monoclinic BiRuO4 (space group C2/c), evaluated at temperature T = 300 K; DFT-r2SCAN; single-grain lattice thermal conductivity κ_l (a axis, 100 nm grain): 4.1 W m⁻¹ K⁻¹; single-grain lattice thermal conductivity κ_l (b axis, 100 nm grain): 3.1 W m⁻¹ K⁻¹; intragrain lattice thermal conductivity along c for a grain size of 100 nm: 4.6 W m⁻¹ K⁻¹
orthorhombic Ac2NI2Cl (space group Ibam), evaluated at temperature T = 600 K; r²SCAN+rVV10; single-grain lattice thermal conductivity κ_l (a axis, 100 nm grain): 0.52 W m⁻¹ K⁻¹; single-grain lattice thermal conductivity κ_l (b axis, 100 nm grain): 0.35 W m⁻¹ K⁻¹; intragrain lattice thermal conductivity along c for a grain size of 100 nm: 1.4 W m⁻¹ K⁻¹
monoclinic Sr4PBr5 (space group C2/m), evaluated at temperature T = 300 K; r²SCAN+rVV10; single-grain lattice thermal conductivity κ_l (a axis, 100 nm grain): 0.85 W m⁻¹ K⁻¹; single-grain lattice thermal conductivity κ_l (b axis, 100 nm grain): 1.5 W m⁻¹ K⁻¹; intragrain lattice thermal conductivity along c for a grain size of 100 nm: 0.64 W m⁻¹ K⁻¹
Sr2CoWO6 (space group P21/c), at 300 K; r²SCAN+U; single-grain lattice thermal conductivity κ_l (a axis, 100 nm grain): 2.6 W m⁻¹ K⁻¹; single-grain lattice thermal conductivity κ_l (b axis, 100 nm grain): 2.6 W m⁻¹ K⁻¹; intragrain lattice thermal conductivity along c for a grain size of 100 nm: 2.7 W m⁻¹ K⁻¹